Q: What does r2SCAN with HSE06 band edges give for substitutional Fe on the Zn site in BaZn(BO<sub>3</sub>)F in No. 174?
A: The full width at half maximum of the emission band at 300 K for hole capture at charge 0 is 0.76 eV.

Q: What does r2SCAN with HSE06 band edges give for substitutional Li on the Zn site in lithium niobate-type ZnGeO<sub>3</sub> (remark: further charges may be stable)?
A: The full width at half maximum of the emission band at 300 K for electron capture at charge 0 is 0.57 eV.

Task: estimate the r2SCAN with HSE06 band edges result for V on Sc's site in ScTaO4 in Pnc2 (remark: further charges may be stable).
Answer: full width at half maximum of the emission band at 300 K for hole capture at charge 0 0.63 eV

Task: estimate the r2SCAN with HSE06 band edges result for interstitial Hf in Hf<sub>2</sub>(CN<sub>2</sub>)N<sub>2</sub> in No. 164.
Answer: full width at half maximum of the emission band at 300 K for electron capture at charge +1 0.60 eV

Q: What does r2SCAN+rVV10 with HSE06 band edges give for As on the Al site in InAl<sub>2</sub>As<sub>3</sub> in No. 9 (Wyckoff position 4a (0.0, 0.42, 1))?
A: The full width at half maximum of the emission band at 300 K for hole capture at charge 0 is 0.21 eV.

Task: estimate the r2SCAN with HSE06 band edges result for Zr vacancy in CaY2ZrO6 in R3.
Answer: full width at half maximum of the emission band at 300 K for electron capture at charge -3 0.65 eV

Task: estimate the r2SCAN with HSE06 band edges result for substitutional Co on the Zn site in ZnP<sub>2</sub>S<sub>6</sub> in No. 15 (remark: further charges may be stable).
Answer: full width at half maximum of the emission band at 300 K for hole capture at charge -1 0.33 eV

Q: What does r2SCAN with HSE06 band edges give for Al on the Y site in YAlF<sub>6</sub> in No. 225 (remark: further charges may be stable)?
A: The full width at half maximum of the emission band at 300 K for electron capture at charge +1 is 1.10 eV.

Q: What does r2SCAN with HSE06 band edges give for substitutional As on the Si site in CuSi<sub>2</sub>P<sub>3</sub> in No. 9 (Wyckoff position 4a (0.48, 0.08, 0.5))?
A: The full width at half maximum of the emission band at 300 K for hole capture at charge 0 is 0.23 eV.

Task: estimate the r2SCAN with HSE06 band edges result for Ge on Lu's site in Lu6Ge4O17 in P2/c (site 4g at 0.33 0.41 0.69) (remark: further charges may be stable).
Answer: full width at half maximum of the emission band at 300 K for hole capture at charge -1 0.70 eV

Task: estimate the r2SCAN with HSE06 band edges result for substitutional F on the O site in BaMgTe<sub>2</sub>O<sub>7</sub> in No. 40 (on the 8c site with fractional coordinates (0.01, 0.34, 0.81)).
Answer: full width at half maximum of the emission band at 300 K for hole capture at charge -1 0.62 eV

Q: What does r2SCAN with HSE06 band edges give for substitutional N on the O site in coesite (SiO<sub>2</sub>) in No. 15 (Wyckoff site 8f, x = 0.21, y = 0.46, z = 0.98)?
A: The full width at half maximum of the emission band at 300 K for electron capture at charge 0 is 0.88 eV.